DFT results

- FeCo4 in I4/m: r²SCAN μ_0M (r2SCAN) 2.20 T, self-consistent anisotropy field B<sub>a</sub> at the r2SCAN level 0.3 T, (BH)max upper limit (r2SCAN, self-consistent) 500 kJ/m³, hardness parameter κ from self-consistent r2SCAN calculations 0.28
- C<sub>4</sub>H<sub>18</sub>Ca<sub>2</sub>Cl<sub>4</sub>O<sub>8</sub> in P2<sub>1</sub>/c: HSE calculated monolayer band gap 6.40 eV
- Er<sub>2</sub>MgIr<sub>3</sub> (103) in P4/mmm: r²SCAN work function Φ 3.9 eV
- Hf<sub>4</sub>Fe<sub>2</sub>Al<sub>5</sub> in P2/m: r2SCAN+SOC μ₀M_spin 0.10 T